[r²SCAN] Zr4Pd2O [Fd-3m], (100) surface, ending in 4 Zr over Zr: work function φ = 3.52 eV
[r²SCAN] calcium copper silicide Ca2CuSi3 [Fmmm, orthorhombic]: interband part of Im ε(ω) at a photon energy of 3 eV = 12, interband part of Im ε(ω) at a photon energy of 5 eV = 7.3